First-principles data

| compound | space group | system | method | remark | result |
|---|---|---|---|---|---|
| intermetallic Mg$_{4}$IrPd$_{3}$ | P4/mmm | - | r2SCAN | - | Ir 5d orbital occupancy per atom 8.7; mean energy of the filled iridium 5d states measured from the Fermi level -2.19 eV; Pd 4d orbital occupancy per atom 9.6; mean energy of the filled palladium 4d states measured from the Fermi level -3.27 eV |
| Ag$_{3}$NbTe$_{2}$Se$_{2}$ | Cmm2 | temp. 600 K | r2SCAN+rVV10 | - | phonon frequency below which 50% of the heat is carried for a grain size of 100 nm 22 cm⁻¹; phonon frequency below which 90% of the heat is carried for a grain size of 100 nm 50 cm⁻¹ |
| CuNCO | Cmcm | - | r2SCAN+D3(BJ) | - | D$_{calc}$ 3.565 g cm⁻³; mean NN distance 1.386 Å; lattice parameter a 3.931 Å; cell length b 10.00 Å; c 5.004 Å; average nearest-neighbor distance at the 2-coordinate Cu site 1.933 Å |
| MgRhSi (magnesium rhodium silicide) | P4/nmm | - | r2SCAN | - | perceptual lightness L* 76; CIE 1976 a* coordinate 2; color parameter b* 2; chroma (C*$_{ab}$) 3 |
| VW$_{2}$NbSi$_{8}$ (vanadium tungsten niobium silicide) | P4/mmm | - | PET-OMat-S (machine-learned potential) | - | lowest ω$_{opt}$(Γ) (< 0 if imaginary) 83.39 cm⁻¹ |
| Ni2PdPt | Cmmm | - | r2SCAN | - | σ$_{abs}$/V for a small spherical nanoparticle in water at λ = 400–700 nm 15 μm²/μm³; σ$_{abs}$/V for a small spherical nanoparticle in water at λ = 700–1350 nm 3.2 μm²/μm³ |
| TiVO$_{3}$ (titanium vanadium oxide) | R-3 | - | r2SCAN+U shifted to the HSE06 gap | - | static refractive index n(0) 2.80; optical permittivity ε$_{opt}$ 7.82; refractive index at 589 nm 4.30; long-wavelength birefringence 0.113; optical birefringence at 589 nm 1.233; direct optical absorption onset E$_{onset}$ at 1 μm⁻¹ 1.91 eV |
| Fr$_{2}$PtH$_{6}$ (francium platinum hydride) | Fm-3m | - | r2SCAN | - | m$_{e}$* 1.10 m0 |
| Fr$_{4}$Ca$_{3}$H$_{10}$ (francium calcium hydride) | I4/mmm | - | r2SCAN | - | E$_{f}$ -0.45 eV atom⁻¹ |
| Ag3MoO3F3 | R3 | - | r2SCAN | - | average Bader volume per Ag atom 18.3 Å3; average Bader volume per Mo atom 8.8 Å3; average Bader volume per O atom 12.8 Å3; average Bader volume per F atom 12.2 Å3 |
| LiPmSe$_{2}$ (lithium promethium selenide) | R-3m | - | r2SCAN | 4f levels left out | E$_{hull}$ 0.0 meV/atom; D$_{calc}$ 5.23 g cm⁻³ |
| L10 NiCu | - | - | r2SCAN | - | mean phonon frequency ⟨ω⟩ for Ni atoms 193 cm⁻¹; mean phonon frequency ⟨ω⟩ for Cu atoms 193 cm⁻¹ |
| RbKZn$_{2}$BiAs | P3m1 | - | r2SCAN+rVV10 | - | σ$_{abs}$/V for a small spherical nanoparticle in water at λ = 400–700 nm 7.3 μm²/μm³; σ$_{abs}$/V for a small spherical nanoparticle in water at λ = 700–1350 nm 2.2 μm²/μm³ |
| intermetallic BaNi$_{2}$Bi$_{2}$ | C2/m | - | r2SCAN | - | elastic stiffness C44 37.8 GPa; elastic stiffness C55 24.2 GPa; elastic stiffness C66 21.0 GPa; elastic stiffness C15 -7.6 GPa; elastic stiffness C25 3.7 GPa; elastic stiffness C35 -2.0 GPa |
| NaAgSnCl$_{4}$ (sodium silver tin chloride) | Imma | - | r2SCAN+rVV10 | - | E$_{hull}$ 62 meV/atom; E$_{coh}$ 3.13 eV atom⁻¹; D$_{calc}$ 3.49 g cm⁻³; ΔH$_{f}$ (incl. SOC) -1.264 eV atom⁻¹ |
| CsRb$_{2}$SbF$_{6}$ | R3 | - | PBEsol+D3 | - | E$_{f}$ -2.81 eV atom⁻¹ |